Hf2MnCo6 in Fmmm by DFT (r2SCAN) => unit-cell volume 473.8 Å³, number of formula units Z 4, volume per atom 13.16 Å³
C1 Si3 in R3̄ by DFT (PBE) => unit cell volume (hexagonal axes) 327.8 Å³, number of atoms in the cell 24, volume per atom 13.66 Å³